DFT results

Formula & Symmetry & System & Method & Result \\
\hline
NiPtIrO6 & P-31c & at 600 K & r2SCAN+U & cubic forces at classical thermal displacements percent of harmonic 19; four phonon percent of heat carrying phonons scattering 10; tunnelling percent of conductivity 6 \\
CuMg$_4$Ni$_3$O$_8$ & C2/m & - & r2SCAN+U & largest atomic moment 1.70 μB; magnetisation 0.55 T; lead of parallel spins over the best other order 2 meV per magnetic atom \\
K$_2$NaCo(CN)$_6$ & P2$_1$/c & - & DFT (r2SCAN) & energy above hull 61 meV/atom; cohesive energy 5.34 eV/atom; density 1.95 g/cm³ \\
ZnCoF5 & C2/c & - & r2SCAN+U & gap slope with pressure -1.3 meV/GPa; theoretical gap slope with log volume 0.12 eV; theoretical least direct gap slope with log volume 0.07 eV; log moment slope with log volume 0.04; hydrostatic bulk modulus 87.1 GPa \\
AgZnAl$_2$ & R3m & - & DFT (r2SCAN) & colour CIELAB (L*) 92; colour CIELAB (a*) 0.00; colour CIELAB (b*) 0.00; colour CIELAB (C*) 1 \\
Cu$_2$HgGeTeS$_3$ & Cm & - & DFT (r2SCAN) & shear modulus 26 GPa; Young's modulus 69 GPa \\
Ba$_3$CdSi$_2$O$_8$ & P$\bar{3}$m1 & - & r2SCAN shifted to the HSE06 gap & onset of direct absorption at 1 per μm 6.17 eV; theoretical onset above band gap 0.61 eV; onset of direct absorption at 10 per μm 6.68 eV; direct absorption at 589 nm 0.00 per μm; efficiency of an ideal solar cell 0.5 μm thick by direct absorption 0.0 % \\
Rb2Zr(IO3)6 & R-3 & at 600 K & DFT (r2SCAN) & lattice thermal conductivity within one 100 nm grain (a) 0.81 W/(m K); lattice thermal conductivity within one 100 nm grain (b) 0.81 W/(m K); lattice thermal conductivity within one 100 nm grain (c) 0.79 W/(m K) \\
Cr$_2$Ni$_9$Rh & P4/mmm & - & DFT (r2SCAN) & absorption of a small sphere in water (400 to 700 nm) 12 μm²/μm³; absorption of a small sphere in water (700 to 1350 nm) 3.2 μm²/μm³ \\
Co2MoGa & P4/mmm & - & DFT (r2SCAN) & states at the Fermi level per eV per atom of its element (Co 3d) 0.33; states at the Fermi level per eV per atom of its element (Mo 4d) 0.49; states at the Fermi level per eV per atom of its element (Ga 4s) 0.012; states at the Fermi level per eV per atom of its element (Ga 4p) 0.072 \\
MoSi$_2$N$_4$/WTeSe heterobilayer & - & - & r2SCAN+rVV10 & binding energy 19.37 meV/Å²; spacing 3.424 Å; interface dipole -0.136 eV \\
MgZn8 & I4/mmm & - & DFT (r2SCAN) & density of states within about 0.2 eV of the Fermi level 0.283 states/eV per atom \\
LaNiRu & Imma & - & DFT (r2SCAN) & formation energy -0.2 eV per atom \\
KCaVCl$_6$ & P$\bar{3}$1c & - & r2SCAN+U+rVV10 & electrons per atom (filled shells, K 3p) 6.0; band centre from the valence band top (filled shells, K 3p) -11.84 eV; electrons per atom (filled shells, V 3d) 3.3; band centre from the valence band top (filled shells, V 3d) -1.81 eV; electrons per atom (filled shells, Cl 3p) 5.6; band centre from the valence band top (filled shells, Cl 3p) -2.19 eV \\
Zn$_2$SnSe$_4$ & I$\bar{4}$ & selenium self-interstitial, in the growth that favours it most & r2SCAN+rVV10 with HSE06 band edges & formation energy with Fermi level in mid gap 1.97 eV \\
Y$_6$PtSe$_2$S$_3$ & C2/m & - & DFT (r2SCAN) & states at the Fermi level 0.46 per eV per atom \\